- Pb4ZrTi3O12 (I4mm): r2SCAN total magnetic moment per atom 0.00 μB/atom
- Fe5Co3 (Imm2): r2SCAN total magnetic moment per atom 2.41 μB/atom
- CrFeNi2 (P4/mmm): r2SCAN total magnetic moment per atom 0.03 μB/atom
- Li4Co3Mn(PO4)4 (Pm): r2SCAN+U total magnetic moment per atom 0.07 μB/atom
- Ni3HgN (Pm-3m): r2SCAN total magnetic moment per atom 0.00 μB/atom
- Sr6SbSe4 (Cmcm): r2SCAN+rVV10 total magnetic moment per atom 0.09 μB/atom
- perovskite NaOsO3: vdW-DF-cx (remark: in its own antiferromagnetic order) total magnetic moment per atom 0.00 μB/atom
- Y4Ti3SnO14 (R-3m): r2SCAN total magnetic moment per atom 0.00 μB/atom